Computed values

MnSnO4 (Cmmm) | r²SCAN+U | reduction limit against Li: 3.46 V | capacity for Li of the first step of reduction: 51 mAh/g